First-principles data

We ran r2SCAN on Bi2Ti3Hf (C2/m) and found that its unit cell volume is 559.2 Å³ and its number of formula units Z is 4.
When Hg8SSeTe6 (Pmm2) is calculated with MACE-MPA-0+D3(BJ) (machine-learned potential), the unit-cell volume (16 atoms) is 533.8 Å³.
When β-NaFeO2-type GaLiSe2 is calculated with RPBE, the volume of the conventional unit cell (16 atoms) is 403.2 Å³ and the volume per atom is 25.20 Å³.
We ran r2SCAN on Ta2Sc4Ge3C3 (C2/c) and found that its unit cell volume is 746.9 Å³, its number of formula units Z is 4 and its volume per atom is 15.56 Å³.
When AlMo3 (Immm) is calculated with LDA, the unit cell volume (Z = 2) is 118.9 Å³.
When Nb2NiO6 (P42/mnm) is calculated with r2SCAN, the volume of the conventional unit cell (18 atoms) is 202.7 Å³.
When Cu2Sb (Fm-3m) is calculated with LAK, the unit cell volume (Z = 4) is 232.4 Å³.
We ran PBEsol on In6Te2SeS12 (I4/m) and found that its cell volume (42 atoms) is 1037 Å³ and its volume per atom is 24.69 Å³.